γ′-Fe₃PtN
functional: PBEsol+SOC
magnetic moment: 8.04 μB per formula unit

Y16VMo15O48 (space group P-1)
functional: r²SCAN+U
magnetic moment: 1.00 μB per formula unit

Zn₁₁SnTe₈Se₄ (space group P1, No. 1)
functional: r²SCAN+rVV10
magnetic moment: 0.00 μB per formula unit

CaCo₂Si₂ (space group I4/mmm, No. 139)
functional: r²SCAN+rVV10
magnetic moment: 0.00 μB per formula unit

CuInO(AsO₄) (space group Pnnm, No. 58)
functional: r²SCAN+rVV10
magnetic moment: 0.00 μB per formula unit

NiGa₂ (space group Cmcm, No. 63)
functional: DFT (r2SCAN)
magnetic moment: 0.00 μB per formula unit

Cu3Au-type ScPt₃
functional: revTPSS
magnetic moment: 0.00 μB per formula unit

CaNi₅ (space group P6/mmm, No. 191)
functional: DFT (PBE)
magnetic moment: 2.05 μB per formula unit